DFT results

Calculations on AgCa3SbO6 (space group R-3c, no. 167) (element: Sb) with a learned potential, harmonic, at constant volume, on a structure that the potential relaxed and DFT didn't yield a lattice specific heat Cv at 298 K (harmonic phonons, ML potential) of 222 J/(mol K).
Measurements on Na3PO4 (tetragonal, P-421c) find a heat capacity of 153.47 J/(mol K) (298 K). With a learned potential, harmonic, at constant volume, on a structure that the potential relaxed and DFT didn't, we obtain for Na3PO4 (space group I-42m) a lattice specific heat Cv at 298 K (harmonic phonons, ML potential) of 145.6 J/(mol K).
Calculations on tetragonal TlInSe2 (space group I4/mcm, no. 140) (element: Tl) with a learned potential, harmonic, at constant volume, on a structure that the potential relaxed and DFT didn't yield a lattice specific heat Cv at 298 K (harmonic phonons, ML potential) of 96.8 J/(mol K).
Calculations on Li4Sr3CaAs4 (space group P63/mmc, no. 194) with a learned potential, harmonic, at constant volume, on a structure that the potential relaxed and DFT didn't yield a lattice specific heat Cv at 298 K (harmonic phonons, ML potential) of 271 J/(mol K).
Calculations on Rh3Te4 (space group C2/m, no. 12) (element: Te) with a learned potential, harmonic, at constant volume, on a structure that the potential relaxed and DFT didn't yield a lattice specific heat Cv at 298 K (harmonic phonons, ML potential) of 167.3 J/(mol K).